r2SCAN meta-GGA run on Nb4AlGeC2 [No. 187] finished: N(E) within ~0.4 eV of EF = 0.397 states/eV per atom
r2SCAN meta-GGA run on Ir3In4 [R-3m] finished: shear modulus = 57.6 GPa, elastic modulus = 154 GPa, negative ratio of transverse to axial strain = 0.34, crystal density = 13.2 g cm⁻³, modulus of hydrostatic compression = 159 GPa, universal elastic anisotropy index = 0.13
r2SCAN+rVV10 with HSE06 band edges run on indium phosphide, Ta at the In position finished: zero-phonon line (ZPL) for electron capture at q = +2 = 0.85 eV, relaxation energy E_rel (electron capture, initial charge +2) = 0.13 eV, average vibrational quantum for electron capture by a centre of charge +2 = 27 meV, Huang–Rhys factor S (lower bound, electron capture, q = +2) = 5.0, classical electron capture barrier ΔEb (initial charge +2) = 0.95 eV, vertical emission energy for radiative electron capture by the +2 state = 0.71 eV
r2SCAN meta-GGA run on HfZn2 [No. 194] finished: C_abs/V of a small sphere in water (400–700 nm) = 16 μm²/μm³, C_abs/V of a small sphere in water (700–1350 nm) = 5.6 μm²/μm³
r2SCAN meta-GGA run on La6TeO12 [R-3] finished: energy above the ground-state hull = 0.0 meV per atom, cohesion energy = 6.43 eV/atom, crystal density = 6.23 g cm⁻³, energy of formation including the spin-orbit interaction = -3.268 eV/atom
r2SCAN+U run on La4NiO8 [No. 65], (110)-oriented surface finished: ΔE_ads(CO) at a metal/metalloid cation site = -0.39 eV
r2SCAN meta-GGA run on FeGa2Se4 [P-42m] finished: vibrational Helmholtz free energy at 50 K = 29 meV per atom, vibrational Helmholtz free energy at 100 K = 25 meV per atom, vibrational Helmholtz free energy at 200 K = 4 meV per atom, vibrational Helmholtz free energy at 298 K = -28 meV per atom, vibrational Helmholtz free energy at 600 K = -168 meV per atom, vibrational Helmholtz free energy at 1000 K = -413 meV per atom
r2SCAN meta-GGA run on thoreaulite (SnTa2O6) finished: O a-axis RMS displacement at 298 K = 0.080 angstrom, √⟨u_b²⟩ of O at 298 K = 0.082 angstrom, rms thermal displacement of O atoms parallel to c at 298 K = 0.079 angstrom
HSE06 + spin-orbit coupling run on spinel Sn3N4 [Fd-3m], holes finished: Seebeck coefficient α for a doping density of 1e+18/cm³ at 600 K = 874 μV/K, Seebeck coefficient α for a doping density of 1e+19/cm³ at 600 K = 676 μV/K, Seebeck coefficient α for a doping density of 1e+20/cm³ at 600 K = 478 μV/K, Seebeck coefficient α for a doping density of 1e+21/cm³ at 600 K = 278 μV/K
r2SCAN meta-GGA run on V3S [No. 121], neutral vanadium vacancy defect, 8f position, fractional coordinates 0.36, 0, 0, vanadium-rich environment finished: formation energy E_f = 1.33 eV
r2SCAN meta-GGA run on La2Zr3Si4 [No. 14] finished: La 5d projected DOS at the Fermi level (states/eV per La atom) = 0.75, La 4f projected DOS at the Fermi level (states/eV per La atom) = 0.077, Zr 4d projected DOS at the Fermi level (states/eV per Zr atom) = 1.15, Si 3p projected DOS at the Fermi level (states/eV per Si atom) = 0.14
HSE06@PBE run on SnSi7 [No. 121] finished: calculated electronic band gap = 0.99 eV
r2SCAN meta-GGA run on TlInAs2O7 [No. 2] finished: formation energy = -1.46 eV/atom
r2SCAN+rVV10 with HSE06 band edges run on NaInSe2(01-12) grown on Ge(111), lattice match 3 finished: valence-band edge of NaInSe2 above that of Ge = -2.08 eV, conduction-band edge of NaInSe2 above that of Ge = -0.974 eV
r2SCAN+rVV10 run on RhSbS4 [No. 12], at 600 kelvin finished: phonon thermal conductivity along the a axis = 1.8 W/(m·K), κ_lat (b axis) = 19 W/(m·K), lattice part of the thermal conductivity along c = 17 W/(m·K)
r2SCAN meta-GGA run on La2Pt3 [No. 43] finished: La 5d projected DOS at the Fermi level (states/eV per La atom) = 0.53, La 4f projected DOS at the Fermi level (states/eV per La atom) = 0.051, Pt 5d projected DOS at the Fermi level (states/eV per Pt atom) = 0.16
r2SCAN+U run on LiCrW2O8 [No. 15] finished: elastic tensor component C11 = 205 GPa, elastic tensor component C12 = 86.4 GPa, elastic tensor component C13 = 81.8 GPa, elastic tensor component C22 = 208 GPa, elastic tensor component C23 = 81.4 GPa, elastic tensor component C33 = 277 GPa
r2SCAN+rVV10 run on glassy SiB7.273N0.818 (1.850 g/cc) (remark: a learned potential made the glass; this method failed its lab check; its conductivities tend to be low) finished: Allen–Feldman thermal conductivity κAF at T = 600 K = 1.19 W/(m·K)
r2SCAN + spin-orbit coupling run on LiGe2N3 [Cmc21], holes finished: Seebeck coefficient α for a doping density of 1e+18/cm³ at 900 K = 875 μV/K, Seebeck coefficient α for a doping density of 1e+19/cm³ at 900 K = 676 μV/K, Seebeck coefficient α for a doping density of 1e+20/cm³ at 900 K = 478 μV/K, Seebeck coefficient α for a doping density of 1e+21/cm³ at 900 K = 280 μV/K
r2SCAN meta-GGA run on Mg3V2O8 [Cmce] finished: K0 = 121 GPa
r2SCAN meta-GGA run on Zr5Sb3Se [No. 193] finished: per-atom electron population of the occupied Zr(4d) states = 3.3, centroid of the occupied Zr 4d PDOS (EF = 0) = -2.48 eV, per-atom electron population of the occupied Sb(5s) states = 1.5, centroid of the occupied Sb 5s PDOS (EF = 0) = -10.56 eV, per-atom electron population of the occupied Sb(5p) states = 3.6, centroid of the occupied Sb 5p PDOS (EF = 0) = -3.92 eV
r2SCAN meta-GGA run on L10 NiPt [P4/mmm], dilute La solute (remark: it replaces Ni) finished: dissolution energy at saturation = 3.96 eV, solute relaxation volume = 20.3 Å³ per solute atom
dielectric-dependent PBE0 run on Ti0.8Sc0.2O1.9/Si insulator-semiconductor interface (remark: a learned potential made the glass; this method failed its lab check) finished: calculated insulator band gap = 4.771 eV
HSE06 + spin-orbit coupling run on Ca4AsNSe [I4mm], electrons finished: maximum PF/τ at 300 K = 3.0 ×10¹⁰ W/(m K² s), maximum PF/τ at 600 K = 9.8 ×10¹⁰ W/(m K² s), maximum PF/τ at 900 K = 20 ×10¹⁰ W/(m K² s)